First-principles data

Q: What does r2SCAN meta-GGA give for Hf8Ni3Ag in P4/mmm?
A: The electrons per atom (filled shells, Hf 5d) is 3.1, the band centre from the Fermi level (filled shells, Hf 5d) is -1.86 eV, the electrons per atom (filled shells, Ni 3d) is 8.8, the band centre from the Fermi level (filled shells, Ni 3d) is -2.27 eV, the electrons per atom (filled shells, Ag 4d) is 9.7 and the band centre from the Fermi level (filled shells, Ag 4d) is -5.41 eV.

Task: estimate the r2SCAN meta-GGA result for Ti5Co6Zn in Immm.
Answer: electrons per atom (filled shells, Ti 3d) 3.0, band centre from the Fermi level (filled shells, Ti 3d) -2.39 eV, electrons per atom (filled shells, Co 3d) 7.8, band centre from the Fermi level (filled shells, Co 3d) -2.41 eV, electrons per atom (filled shells, Zn 3d) 9.9 and band centre from the Fermi level (filled shells, Zn 3d) -7.12 eV